Computed values

| Formula | Symmetry | Case | Method | Remark | Electron work function [eV] |
|---|---|---|---|---|---|
| Sc₄PdZn₃ | P4/mmm | (111) surface | DFT (r2SCAN) | - | 3.67 |
| CrRh₂ | - | slab model of the (010) surface, t_film ≈ 14 Å, surface ∥ parent {10-10}_hex, Ni replacing the outermost Rh | BLYP | doubtful | 4.30 |
| FePd | P4/nmm | (101) surface | DFT (r2SCAN) | - | 4.36 |
| Sc2NO | C2/c | (001) surface, 11.1 Å film | HISS | - | 1.78 |
| YScIr | Pnma | (010) surface, film 12.7 angstroms in thickness | DFT (r2SCAN) | - | 3.22 |
| gamma′-Cu₃Al | - | (021) surface | DFT (r2SCAN) | - | 4.71 |
| CaLa₂Ni₂ | Cmmm | (100) surface, film 8.3 angstroms in thickness | hybrid DFT (HSE06) | doubtful: the cells may differ in a second way, such as a distortion that only some of them made, so their differences needn't come from the stated change | 2.30 |
| MgB₇ | Imma | (110) surface, terminated by half a plane of B over B | DFT (r2SCAN) | - | 4.22 |
| Zr₂TaC₂ | C2/c | (010) surface, terminated by Zr over ZrC₂ | DFT (r2SCAN) | - | 2.60 |
| NiIrCuGa | F-43m | (111) surface, terminated by half a plane of Ni over Cu | DFT (r2SCAN) | - | 4.87 |
| Sc₄SiS₂ | Cmcm | (001) surface, terminated by half a plane of Sc over S, Sc and ScSi | DFT (r2SCAN) | - | 3.60 |
| PdAgSn₂ | P-3m1 | (10-10) surface, film 10.8 angstroms in thickness | DFT-PBEsol | - | 4.27 |
| Ge₃Si₂C | P3m1 | (11-20) surface, film 5.5 angstroms in thickness | r²SCAN+rVV10 | - | 4.83 |
| Mg₄NiPt₃ | I4/mmm | (001) surface, terminated by NiPt over 2 Mg | DFT (r2SCAN) | - | 4.51 |
| BaBe8As2P4 | Immm | (001) surface | r²SCAN+rVV10 | - | 1.97 |
| TiNb₃C₂As₂ | P3m1 | (11-20) surface, film 6.5 angstroms in thickness | hybrid DFT (HSE06) | - | 4.19 |
| AlTi4N3 | P63/mmc | (0001) surface, ending in Ti over N | DFT (r2SCAN) | - | 4.79 |
| Co₂NiGa₃ | P4/mmm | (110) surface, film 7.9 angstroms in thickness | DFT (r2SCAN) | - | 4.73 |
| YSc₂S₃ | P-3m1 | (10-10) surface, film 6.4 angstroms in thickness | DFT-PBEsol | - | 3.81 |
| ZrSiPo | P4/nmm | (001) surface | DFT (r2SCAN) | - | 4.58 |
| Ti₆O₂N | P-31m | (10-10) surface, terminated by Ti₂O over Ti₂N | DFT (r2SCAN) | - | 3.22 |
| ordered Hf₀.₅Zr₀.₅NbSi | I4mm | (100) surface, film 3.8 angstroms in thickness | r²SCAN+SOC | - | 3.79 |
| Tb2RuB6 | Pbam | (100) surface, ending in Tb (out of TbB) over B and TbB | DFT (r2SCAN) | - | 3.06 |
| CaRuP | - | slab model of the (100) surface, thickness ≈ 12 Å, indices referred to the ordered cell, Sr substituted for the outermost Ca | HSE12 | - | 2.76 |